Computed values

- SnCdCs2Br5Cl [Amm2]: MACE-MPA-0 (machine-learned potential) unit cell volume (Z = 2) 749.5 Å³
- BiTh [Pm-3m]: DFT (LDA) unit cell volume (2 atoms) 57.52 Å³
- ZrRh [Pm-3m]: SevenNet-0 (machine-learned potential) unit cell volume 36.12 Å³, number of atoms in the cell 2, volume per atom 18.06 Å³
- Al [P6/mmm]: PET-OMat-S (machine-learned potential) unit cell volume 51.21 Å³, number of atoms in the cell 3
- WP4O12 [C2/c]: r²SCAN+U unit cell volume 930.2 Å³, number of formula units Z 4
- PtCs2S2 [Immm]: r²SCAN+rVV10 unit cell volume 283.9 Å³, number of formula units Z 2, volume per atom 28.39 Å³
- VGaSi2 [R3m]: rev-vdW-DF2 unit cell volume (hexagonal axes, Z = 3) 178.2 Å³, volume per atom 14.85 Å³
- In3Ir2OsLa3 [P-62m]: DFT (r2SCAN) unit cell volume (Z = 1) 209.5 Å³
- NiCo8Ir2 [C2/m]: DFT (PBEsol) unit cell volume (Z = 2) 245.1 Å³, volume per atom 11.14 Å³
- Cs2SrP6 [P6/m]: r²SCAN+rVV10 unit cell volume (Z = 1) 271.3 Å³
- CsRb3RhO4 [Cm]: MACE-MPA-0 (machine-learned potential) unit cell volume (Z = 2) 418.9 Å³
- Sc3NiSi3 [C2/m]: DFT (r2SCAN) unit cell volume 466.5 Å³, number of atoms in the cell 28